Formula & Space group & System & Functional & δ(Sb) relative to InSb [mm/s] & Sb quadrupole interaction eQV_zz [mm/s] & zz component of the Sb electric-field-gradient tensor in its principal axis system [×10²¹ V/m²] & (Vxx − Vyy)/Vzz at the Sb site \\
\hline
filled skutterudite Co4LaSb12 & - & 121Sb Mössbauer spectroscopy & r2SCAN & -0.94 & 6.08 & -13.9 & 0.55 \\
HfTiSb & P4/nmm & 121Sb Mössbauer spectrum & r2SCAN & 2.68 & -0.26 & 0.60 & 0.00 \\
Ni2SbTe & P-6m2 & 121Sb Mössbauer spectrum & r2SCAN & -0.51 & -4.61 & 10.5 & 0.00 \\
V2MnSbO8 & Cmmm & 121Sb Mössbauer spectroscopy & r2SCAN & 8.14 & 3.56 & -8.13 & 0.44 \\
Sn4SbTe7 & P-3m1 & 121Sb Mössbauer spectroscopy & r2SCAN+rVV10 & -6.08 & -1.16 & 2.64 & 0.00 \\
Sn2Au3Sb & C2/c & 121Sb Mössbauer spectroscopy & r2SCAN & -2.26 & 7.23 & -16.5 & 0.77 \\
Hf3Pd3Sb4 & I-43d & 121Sb Mössbauer spectrum & r2SCAN & 1.23 & 5.40 & -12.3 & 0.00 \\
Pd12Sc3Sb & P4/mmm & 121Sb Mössbauer spectroscopy & r2SCAN & 0.42 & -1.08 & 2.46 & 0.00 \\